DFT results

At the GGA-PBE level, monoclinic In₃P₂As in No. 8 shows a conventional cell volume (24 atoms) of 666.7 Å³. At the r²SCAN level, Zr4In2N in I41/amd shows a unit-cell volume of 547.4 Å³ and a number of formula units Z of 4. At the rev-vdW-DF2 level, zinc-blende BeS shows a cell volume (8 atoms) of 114.9 Å³ and a volume per atom of 14.36 Å³. According to r²SCAN, rhombohedral Nb₄SO₇ in No. 146 has a unit cell volume (hexagonal axes) of 408.4 Å³ and a number of atoms in the cell of 36. According to GGA-PBEsol, trigonal Al₂GaP₃ in No. 156 has a volume of the unit cell of 244.1 Å³, a number of atoms in the cell of 12 and a volume per atom of 20.35 Å³. According to r²SCAN, triclinic Ga₁₀Zn₂SiAs₂Te₁₃ in No. 1 has a conventional cell volume (28 atoms) of 840.6 Å³. According to r²SCAN, orthorhombic Ni₄Th₄Si₇ in No. 63 has a conventional cell volume (60 atoms) of 1066 Å³ and a volume per atom of 17.76 Å³. At the GGA-PBEsol level, tetragonal Sb₂GaP₂As in No. 119 shows a unit-cell volume of 306.5 Å³ and a number of formula units Z of 2.